Computed values

With MACE-MPA-0 (machine-learned potential), we obtain for BiSbSeTe2 in Cm, #8 a conventional cell volume of 677.0 Å³ and a number of atoms in the cell of 20. With DFT-PBEsol, we obtain for MgCdGe2As4 in P1 a volume of the conventional unit cell of 594.0 Å³, a number of atoms in the cell of 24 and a volume per atom of 24.75 Å³. Calculations on BaLaNi2Sb2 in P-3m1 with DFT-r2SCAN yield a cell volume V (6 atoms) of 155.8 Å³. With r2SCAN+D4, we obtain for ThSCl2 in Pnma a unit cell volume (Z = 4) of 385.9 Å³. Calculations on AlB7N8 in P-6m2, #187 with GFN1-xTB (tight binding) yield a cell volume (16 atoms) of 164.3 Å³. Calculations on Zr4O in Pm-3m, #221 with DFT-r2SCAN yield a conventional cell volume (Z = 1) of 94.10 Å³ and a volume per atom of 18.82 Å³. Calculations on Ga5P2AsBi2 in C2, #5 with DFT-PBEsol yield a volume of the unit cell of 492.4 Å³ and a number of formula units Z of 2. Calculations on Rb2Ag2ThO4 in C2/m with DFT-HSE06 yield a conventional cell volume (18 atoms) of 357.5 Å³. With AM05, we obtain for LiLaPtSn in F-43m, #216 a unit cell volume of 325.2 Å³ and a number of formula units Z of 4. Calculations on Zr6PtPd in I4/mmm, #139 with MACE-MPA-0 (machine-learned potential) yield a unit-cell volume (Z = 2) of 333.2 Å³. With DFT-r2SCAN, we obtain for Pb2GaF7 in P-1, #2 a volume of the conventional unit cell (Z = 2) of 295.4 Å³. With DFT-PBEsol, we obtain for Ga2AlN3 in P3m1 a unit cell volume of 132.8 Å³, a number of atoms in the cell of 12 and a volume per atom of 11.06 Å³. Calculations on Ge2SnS2Te in P-3m1 with DFT-r2SCAN yield a unit cell volume (6 atoms) of 140.8 Å³. With SevenNet-0+D3(BJ) (machine-learned potential), we obtain for Ga5AsSb4 in Imm2, #44 a unit cell volume of 548.9 Å³ and a number of formula units Z of 2. Calculations on HfFeGe in P-62m, #189 with DFT-PBEsol yield a unit-cell volume (Z = 3) of 132.0 Å³. Calculations on BaIrAs2 in C2/m, #12 with DFT-r2SCAN yield a conventional cell volume (Z = 4) of 368.0 Å³.